Calculated properties

| Formula | Symmetry | Case | Method | Result |
|---|---|---|---|---|
| LiB13C2 | Imma, no. 74 | hole-type charge carriers | r2SCAN+SOC | Seebeck coefficient at 900 K (doping 1e+18 per cm³) 706 μV/K; Seebeck coefficient at 900 K (doping 1e+19 per cm³) 508 μV/K; Seebeck coefficient at 900 K (doping 1e+20 per cm³) 316 μV/K; Seebeck coefficient at 900 K (doping 1e+21 per cm³) 167 μV/K |
| avogadrite (KBF4) | Pnma | - | DFT (r2SCAN) | theoretical least direct gap 9.27 eV |